First-principles data

* monoclinic BaSr<sub>2</sub>Sn<sub>3</sub>O<sub>6</sub> in C2: DFT-LDA volume of the conventional unit cell 400.7 Å³, number of formula units Z 2, volume per atom 16.69 Å³
* cubic PtNi<sub>7</sub> in Fm-3m: r2SCAN meta-GGA cell volume V 360.6 Å³, number of formula units Z 4
* rock-salt SnP in Fm-3m: PW91 conventional cell volume (8 atoms) 174.5 Å³
* tetragonal Sr<sub>2</sub>FeTiO<sub>6</sub> in P4/mmm: r2SCAN meta-GGA unit cell volume 115.7 Å³, number of atoms in the cell 10, volume per atom 11.57 Å³
* W4Se7Te in Pm: GFN1-xTB (tight binding) unit cell volume 226.7 Å³, number of formula units Z 1
* trigonal Ni<sub>2</sub>V<sub>4</sub>O<sub>9</sub> in P-3c1: r2SCAN meta-GGA conventional cell volume (Z = 2) 290.4 Å³
* tetragonal RuNi<sub>2</sub>Si<sub>3</sub> in P4/mmm: HSE06 hybrid DFT cell volume V (6 atoms) 68.46 Å³, volume per atom 11.41 Å³
* Ga3N2P in R3: PET-OMat-S (machine-learned potential) conventional cell volume (hexagonal axes) 523.2 Å³, number of formula units Z 6